DFT results

Formula & Symmetry & Functional & Result \\
\hline
antiperovskite OSnSr3 & - & DFT-r2SCAN & volume of the unit cell (Z = 1) 136.3 Å³; volume per atom 27.26 Å³ \\
trigonal GaPt2Sn2 & No. 164 & DFT-r2SCAN & volume of the unit cell 99.90 Å³; number of formula units Z 1 \\
Co2Sb2O5 & P1 & r2SCAN+U+rVV10 & volume of the unit cell 840.2 Å³; number of atoms in the cell 54; volume per atom 15.56 Å³ \\
tetragonal CsSe4Te2Tl & No. 121 & r2SCAN+rVV10 & volume of the unit cell 518.2 Å³; number of atoms in the cell 16; volume per atom 32.39 Å³ \\
hexagonal C4OsRe4W & No. 187 & DFT-r2SCAN & volume of the unit cell (Z = 1) 109.4 Å³; volume per atom 10.94 Å³ \\
GaZnSb & F-43m & MACE-MPA-0 (machine-learned potential) & volume of the unit cell 289.4 Å³; number of atoms in the cell 12; volume per atom 24.12 Å³ \\
Sr2Ga3Al & Fmmm & DFT-r2SCAN & volume of the unit cell 1260 Å³; number of formula units Z 8 \\
orthorhombic Nb5O17Sr5 & No. 58 & DFT-r2SCAN & volume of the unit cell 742.0 Å³; number of formula units Z 2; volume per atom 13.74 Å³ \\
KFeHf2O6 & Amm2 & SevenNet-l3i5 (machine-learned potential) & volume of the unit cell (20 atoms) 280.5 Å³ \\
RuIrTaSe6 & Pmn21 & r2SCAN+rVV10 & volume of the unit cell (36 atoms) 771.8 Å³ \\
tetragonal AgIn2SbTe2 & No. 119 & HSE06+D3 & volume of the unit cell 392.5 Å³; number of formula units Z 2; volume per atom 32.71 Å³ \\
tetragonal FeInRh2 & No. 123 & r2SCAN+rVV10 & volume of the unit cell (Z = 1) 59.11 Å³ \\